Calculated properties

PBEsol+DMFT gives hexagonal NbPd3 (P63/mmc, #194) an electronic heat capacity coefficient γ of 6.240 mJ/(mol K²).
PBEsol+DMFT predicts that Cu3Au-type PtNi3 has an electronic heat capacity coefficient γ of 41.32 mJ/(mol K²).
PBEsol+DMFT gives tetragonal NbCu2Al (P4/mmm, #123) an electronic heat capacity coefficient γ of 5.832 mJ/(mol K²).
PBEsol+DMFT gives hexagonal NbAu2 (P6/mmm, #191) (at p = 12 GPa) an electronic heat capacity coefficient γ of 2.256 mJ/(mol K²).
PBEsol+DMFT predicts that infinite-layer CaCuO2 (under +1.8% shear between [001] and [100]) has an electronic heat capacity coefficient γ of 3.668 mJ/(mol K²).
PBEsol+DMFT gives rhombohedral Co3Al4 (R3m, #160) an electronic heat capacity coefficient γ of 52.654 mJ/(mol K²).
PBEsol+DMFT predicts that the (100) facet of tetragonal Hf4Fe (I4/m, #87) (3.8 Å thick) has an electronic heat capacity coefficient γ of 86.05 mJ/(mol K²).
PBEsol+DMFT gives cubic W6PdIr (Pm-3, #200) an electronic heat capacity coefficient γ of 23.008 mJ/(mol K²).
PBEsol+DMFT gives ZrTi2N3 (I4/mmm) (-0.75% uniaxial strain along [110]) an electronic heat capacity coefficient γ of 6.528 mJ/(mol K²).
In the lab, unstrained NbSe2 (P63/mmc) shows a Sommerfeld coefficient of 20.49 mJ/(mol K²). PBEsol+DMFT gives 1T-NbSe2 (P-3m1, #164) (-0.75% strain applied along the [1-100] axis) an electronic heat capacity coefficient γ of 4.968 mJ/(mol K²).
PBEsol+DMFT gives tetragonal Co2NiCu (P4mm, #99) an electronic heat capacity coefficient γ of 62.80 mJ/(mol K²).
PBEsol+DMFT gives tetragonal In2CuO4 (I4/mmm, #139) an electronic heat capacity coefficient γ of 9.534 mJ/(mol K²).